Simulation summary

We ran HSE06 hybrid DFT on a Li substitutional on Zr in a-O₆₆.₆₇Zr₃₃.₃₃ (remark: this method failed its lab check; a learned potential made the glass) and found that its σ of ε(-1/-2) − E_VBM over sites is 0.29 eV, its σ of ε(-2/-3) − E_VBM over sites is 0.14 eV and its σ of ε(-1/-3) − E_VBM over sites is 0.14 eV. When a PtAuIn₂(101̄1) slab (P3̄m1, #164) (Pt-terminated, with In beneath and, on the other side, In-terminated, with Au beneath) is calculated with r2SCAN meta-GGA, the surface energy averaged over both terminations is 1.07 J/m² and the average isotropic surface stress (positive = tensile) is 0.3 N/m. When a CeOs₄B₄(110) slab (P4₂/n, #86) (terminated by half a plane of Ce, with B beneath) is calculated with r2SCAN meta-GGA, the work function Φ is 3.17 eV. We ran r2SCAN+rVV10 on InGaP₂(100) [zincblende (110)] covered by Au(110) and found that its shortest interatomic distance across the interface is 2.35 angstrom and its interface dipole (ID) is 0.418 eV.